Ti2ZrHfN4 (Pmm2) by r2SCAN => conventional cell volume 85.52 Å³, number of formula units Z 1
AlAu6Cu2 (P42/mnm) by r2SCAN => conventional cell volume 284.9 Å³, number of atoms in the cell 18, volume per atom 15.83 Å³
Ti3SiC2 (P63/mmc) by revPBE+D3 => conventional cell volume 137.4 Å³, number of formula units Z 2
SnInAu (C2/m) by r2SCAN => conventional cell volume (Z = 4) 287.1 Å³